Computed values

r2SCAN + SOC run on strontium hafnium oxide (P4/mbm, no. 127), electrons in the conduction band finished: thermoelectric power at room temperature and a carrier density of 1e+18 cm⁻³ = -428 uV/K, thermoelectric power at room temperature and a carrier density of 1e+19 cm⁻³ = -238 uV/K, thermoelectric power at room temperature and a carrier density of 1e+20 cm⁻³ = -100 uV/K, thermoelectric power at room temperature and a carrier density of 1e+21 cm⁻³ = -33 uV/K
r2SCAN+U run on Sr3Fe2O5 (Immm, no. 71), (011)-oriented surface, outermost layer a half layer of O, subsurface Fe, O and Sr, from the bulk band edges finished: surface ionization potential = 4.40 eV
r²SCAN run on Nb6Zn7 (R-3m, no. 166), (01-12)-oriented surface, outermost layer NbZn2, subsurface Nb finished: out-of-plane displacement of outer zinc atoms (positive away from the slab centre) = 0.00 angstrom, out-of-plane displacement of outer niobium atoms (positive away from the slab centre) = -0.25 angstrom
r2SCAN+U run on SrAg2MnV2O8 (C2/c), (001) surface, ending in half a plane of SrO2 over V, O, AgO, O, Mn, O, AgO, O, V, SrO2 and V finished: out-of-plane displacement of outer oxygen atoms (positive away from the slab centre) = 0.03 angstrom, out-of-plane displacement of outer strontium atoms (positive away from the slab centre) = -0.32 angstrom
r²SCAN run on Au5In4Al (P1, no. 1) finished: n(Al 3p) per atom summed over filled states = 2.4, Al 3p-band center vs. E_F (occupied states) = -4.23 eV
PBE0 run on indium gallium zinc oxide (P2/m, no. 10), W–vacancy complex (W(In)–V(Zn)), chemically ordered alloy finished: double donor level (2+/+) above E_v = 0.75 eV, donor level (+/0) above E_v = 3.13 eV
rVV10 run on manganese ditelluride (P63/mmc, no. 194) (remark: not the ground state) finished: lowest q = 0 optical phonon frequency ν_opt (minus sign if imaginary) = 23.83 cm^-1
r2SCAN, against HSE06's band edges run on ScAl3N4 (Amm2), Ni on Al's site finished: donor ionization energy = 3.22 eV, acceptor ionisation energy (E_A − E_V) = 2.35 eV, deepest defect level measured from the nearest band edge = 1.78 eV
GGA-PBEsol run on Zr3Ti3Sn2Si (P-62m, no. 189) finished: lowest q = 0 optical phonon frequency ν_opt (minus sign if imaginary) = 113.0 cm^-1
HSE run on Sr3Th3UN8 (R-3m, no. 166) finished: calculated E_g (direct) = 2.34 eV, calculated band gap in the presence of spin-orbit coupling = 1.96 eV, calculated minimum direct band gap with spin-orbit coupling = 1.96 eV
r²SCAN run on La3IrAl3Si2 (P-62m, no. 189) finished: n(La 5d) per atom summed over filled states = 2.3, La 5d-band center vs. E_F (occupied states) = -2.58 eV, n(La 4f) per atom summed over filled states = 0.2, La 4f-band center vs. E_F (occupied states) = -1.93 eV, n(Ir 5d) per atom summed over filled states = 8.0, Ir 5d-band center vs. E_F (occupied states) = -2.89 eV
HSE run on SrSc2Se4 (Cmcm, no. 63) finished: electronic part of the relative permittivity (ε_el) = 7.13, refractive index n = 2.67, birefringence Δn = 0.068, reflectance R (hν < E_g) = 0.207, electronic polarisability = 27.5 Å³ per formula unit